crystal  space group  method  remark  incompressibility [GPa]  experimental value
C14H15BrN2O  P21  r2SCAN+rVV10  -  10  -
BaNNbO2  Pmc21  r²SCAN  -  102  -
Hf2TiN  Immm  r²SCAN  -  166  -
MgZrRu2H6  Fm-3m  r²SCAN  -  159  -
Pd4ZnIn3  P4/mmm  r²SCAN  -  139  -
Sr2MgCu2  P4/mbm  r²SCAN  -  32  -
CuGaW4  I422  MACE-MPA-0 (machine-learned potential)  -  298  -
Mo2Nb3Pd  P4/mmm  r²SCAN  -  209  -
B24Sc2TiZr9  P6/mmm  r²SCAN  -  236  -
AgAuPd2Sc4  R-3m  r²SCAN  -  111  -
ordered Hf1.5Ti0.5Pd  P4mm  GGA-PBEsol  -  150  -
Mg3[BPO4(OH)3]2·6H2O  P-1  r2SCAN+rVV10  -  57  -
rock-salt BaS  Fm-3m  optB86b-vdW  -  46  bulk modulus 55.1 GPa (diamond-anvil powder XRD)
Be32C26Mg2Ta7V2  P4/mmm  GGA-PBEsol  -  221  -
O4Pb2Pt  Pbam  r²SCAN  -  52  -
Ti5Si4  P41212  r²SCAN  -  151  -
HfO2S2Ti  P21  r2SCAN+rVV10  -  155  -
Sr2P6O17  P21  r²SCAN  -  31  -
NiF3  C2/m  r2SCAN+U+rVV10  -  38  -
Al2Ru3Ti  P4/mmm  r²SCAN  -  224  -
Ag2Al2SSe3  C2  r²SCAN  doubtful: two programs disagree under PBEsol  57  -
In5PdY3  P-62m  r²SCAN  -  76  -
H6LiRb2Sc  Fm-3m  r²SCAN  -  24  -
Pt2PdAl  Fmmm  r²SCAN  -  216  -
AgP2S6Y  P-31c  r2SCAN+rVV10  -  28  -
B12BaLa  Fm-3m  r²SCAN  -  167  -
Al2Au2SSe3  C2  r²SCAN  -  33  -
Mn3Rb2S4  Ibam  r2SCAN+rVV10  -  32  -
Sc5HfC4  C2/m  r²SCAN  -  119  -
IrLaO6Rh  P-31c  r²SCAN  -  149  -
AgNb6Ni  Pm-3  r²SCAN  -  181  -
Ca2MgIr2  Immm  r²SCAN  -  81  -